| Crystal | Space group | Method | Remark | Result |
|---|---|---|---|---|
| Sn | Imma, No. 74 | PET-OMAD-S (machine-learned potential) | doubtful | volume of the unit cell 107.0 Å³; number of atoms in the cell 4 |
| La3Fe7B2 | R-3m, No. 166 | DFT (r2SCAN) | - | volume of the unit cell (hexagonal axes, Z = 3) 554.4 Å³ |